| Compound | Space group | Functional | Result |
|---|---|---|---|
| SnSiO4 | No. 3 | MACE-MPA-0 (machine-learned potential) | cell volume V (18 atoms) 320.0 Å³ |
| Sc2CoGa8 | No. 123 | r²SCAN | unit cell volume (Z = 1) 177.6 Å³ |
| CrSBr | No. 59 | rev-vdW-DF2 | unit cell volume 132.3 Å³; number of formula units Z 2 |
| K2Sn(CO3)2 | R-3m | r2SCANh | unit cell volume (hexagonal axes) 482.5 Å³; number of atoms in the cell 33; volume per atom 14.62 Å³ |
| TiMoAl4 | No. 38 | MACE-MPA-0 (machine-learned potential) | volume of the unit cell 184.7 Å³; number of formula units Z 2 |
| Y2Au2Ga | No. 65 | HSE06 | volume of the unit cell (Z = 2) 223.2 Å³; volume per atom 22.32 Å³ |
| CuTlSe2 | I-42d | PET-OMat-S (machine-learned potential) | unit cell volume (16 atoms) 425.1 Å³ |
| Ga4P2AsSb | Pmm2 | PBEsol | cell volume 181.5 Å³; number of formula units Z 1 |
| SrMg2Ag4 | I4/mmm | r²SCAN | unit cell volume (Z = 2) 297.8 Å³ |
| Bi4Se4IBr3 | No. 6 | PBEsol | volume of the conventional unit cell 362.4 Å³; number of formula units Z 1 |
| Tb2Al | No. 62 | r²SCAN | cell volume 318.4 Å³; number of atoms in the cell 12 |
| Gd3Fe11B4 | No. 191 | PBE+U | cell volume V 225.9 Å³; number of formula units Z 1 |
| ClF5 | No. 36 | r²SCAN | unit-cell volume (Z = 4) 348.7 Å³; volume per atom 14.53 Å³ |
| NiCoO2 | No. 166 | HSE06 | unit cell volume (hexagonal axes) 112.1 Å³; number of atoms in the cell 12; volume per atom 9.340 Å³ |
| triclinic Mg2V2O7 | - | r2SCAN+rVV10 | unit cell volume (22 atoms) 262.0 Å³ |
| Ga3AlN3P | No. 156 | LDA | volume of the conventional unit cell 103.7 Å³; number of formula units Z 1 |
| SiH3I | Pmn21 | rVV10 | volume of the unit cell 191.6 Å³; number of formula units Z 2 |
| Sn2SbAs3 | Imm2 | r2SCAN+rVV10 | unit-cell volume 294.7 Å³; number of formula units Z 2; volume per atom 24.56 Å³ |
| V3In | No. 223 | PBEsol | unit cell volume 118.0 Å³; number of formula units Z 2; volume per atom 14.75 Å³ |
| Li2CuO3 | No. 12 | r²SCAN | cell volume (Z = 4) 199.4 Å³; volume per atom 8.310 Å³ |
| PdCu8 | I4/mmm | PBEsol | unit cell volume (Z = 2) 211.4 Å³ |
| La2Pt4As3P | P-4m2 | r²SCAN | volume of the unit cell 193.9 Å³; number of atoms in the cell 10; volume per atom 19.39 Å³ |
| RbLiSiP2 | Cmme | r2SCAN+rVV10 | volume of the unit cell 452.0 Å³; number of formula units Z 4 |
| HfTiV4 | No. 216 | r²SCAN | unit cell volume 385.2 Å³; number of atoms in the cell 24 |